Rb3Tb2HoTe6 (C2/m) by r2SCAN+rVV10 (remark: 4f levels left out) => E_above_hull 0.0 meV per atom, crystal density 5.68 g/cc
orthorhombic ordered Ge0.75Si0.25Te (Pmn21, orthorhombic) by r2SCAN+rVV10 => E_above_hull 110 meV per atom, cohesive energy E_c 3.34 eV atom⁻¹, crystal density 5.99 g/cc, formation energy E_f calculated with spin–orbit coupling (SOC) 0.044 eV atom⁻¹